{"formula": "Na3La2PrTe6", "sg": "C2/m", "xc": "r2SCAN+rVV10", "cell volume V (Z = 2) [Å³]": 812.6}
{"formula": "lithium molybdenum oxide LiMo2O4", "sg": "No. 74", "xc": "r2SCAN+U", "unit cell volume [Å³]": 333.2, "number of atoms in the cell": 28}